Compound; Symmetry; System; Functional; Remark; Result
ordered Zr0.5Ti0.5N; No. 141; -; r2SCAN meta-GGA; -; "σ_abs/V for a small spherical nanoparticle in water at λ = 400–700 nm 50 μm²/μm³; σ_abs/V for a small spherical nanoparticle in water at λ = 700–1350 nm 1.3 μm²/μm³"
Hf4Os5Al; P4/mmm; -; r2SCAN meta-GGA; -; "mass density 17.14 g/cm3; decomposition energy (negative if stable) 9 meV atom⁻¹; cohesion energy 7.67 eV per atom; density of states at the Fermi level 0.18 per eV per atom"
ordered BaPdSi0.5Ge2.5; No. 38; -; PET-OMat-S (machine-learned potential); -; "isotropic shear modulus μ (Hill approximation) 32.52 GPa; Hill Young's modulus E_H 83.81 GPa; frequency of the highest optical mode at Γ in the computed cell 254.4 cm⁻¹; mixing energy relative to BaPdSi3 and BaPdGe3 in the I4mm structure 5.834 meV atom⁻¹; Voigt-Reuss-Hill Poisson ratio ν_VRH 0.289; longitudinal sound velocity v_l (polycrystalline) 4.062 km/s"
Sc8MgNi2; No. 12; -; r2SCAN meta-GGA; -; "V_zz(Mg) 0.86 ×10²¹ V/m²; (V_xx − V_yy)/V_zz at the Mg site 0.08; Mg NQCC (absolute value) 4.14 MHz; highest-frequency Mg NQR line 1.24 MHz; V_zz(Ni) 6.83 ×10²¹ V/m²; (V_xx − V_yy)/V_zz at the Ni site 0.16"
cubic scandium(III) fluoride; -; -1% uniaxial strain parallel to [110]; DFT-LDA; -; calculated bandgap energy 6.38 eV
CuSn4; No. 68; +1% uniaxial strain parallel to [010]; PET-MAD-S 1.6 (machine-learned potential); "doubtful; without LO-TO splitting"; highest phonon wavenumber at q = 0 (without LO–TO splitting) 158 cm⁻¹
CaPt2In2; P21/m; -; r2SCAN meta-GGA; -; "nearest-neighbour Pt–In distance 2.64 angstrom; nearest-neighbour Ca–Pt distance 2.95 angstrom"
NaSrCrO4; No. 11; -; r2SCAN+U shifted to the HSE06 gap; -; "calculated absorption threshold measured from the band-gap energy 0.04 eV; absorption coefficient at 589 nm from direct transitions 0.00 per μm; theoretical maximum power conversion efficiency of a 0.5 μm thick solar cell from direct absorption 7.0 %"
TiMo2; No. 139; -; r2SCAN meta-GGA; -; "real part of the relative permittivity at 633 nm 0.15; imaginary permittivity ε″ at 633 nm 32"
Ca3Ni4Si4; Immm; -; r2SCAN meta-GGA; -; "elastic shear modulus 48.6 GPa; Young's modulus (Y) 125 GPa; Poisson's ratio σ 0.29; mass density 4.12 g/cm3; bulk modulus (K) 96.1 GPa; universal elastic anisotropy index 0.14"
Ag2Zn2TeO6; No. 12; -; r2SCAN meta-GGA; -; "elastic shear modulus 24.7 GPa; Young's modulus (Y) 67.0 GPa; Poisson's ratio σ 0.35; mass density 6.18 g/cm3; bulk modulus (K) 63.4 GPa; universal elastic anisotropy index 17"
SrHg2CdF8; No. 119; -; r2SCAN meta-GGA; -; "E_hull 11 meV atom⁻¹; cohesion energy 3.38 eV per atom; mass density 7.24 g/cm3; heat of formation with spin-orbit effects included -2.467 eV per atom"